crystal  space group  method  remark  result
EuB2  I4/mmm  r2SCAN  not the ground state  cell volume V 102.7 Å³; number of atoms in the cell 6
tetragonal Cs2ZnF4  I4/mmm, no. 139  PBEsol  -  cell volume V 260.5 Å³; number of formula units Z 2
orthorhombic Cr5C2Se  Cmmm, no. 65  r2SCAN  -  cell volume V 1447 Å³; number of atoms in the cell 112
calcite-type cadmium(II) carbonate  -  revPBE  -  cell volume V (hexagonal axes) 372.9 Å³; number of formula units Z 6; volume per atom 12.43 Å³
cubic K2AuYCl6  Fm-3m, no. 225  PBE  -  cell volume V (Z = 4) 1238 Å³
cubic CoPtAgAl  F-43m, no. 216  PBEsol  -  cell volume V (Z = 4) 223.0 Å³
monoclinic Cu2HgGeS3Se  Cm, no. 8  HSE06  -  cell volume V (16 atoms) 335.3 Å³; volume per atom 20.95 Å³
delafossite LaCuO2  -  SevenNet-l3i5 (machine-learned potential)  -  cell volume V (hexagonal axes) 219.9 Å³; number of atoms in the cell 12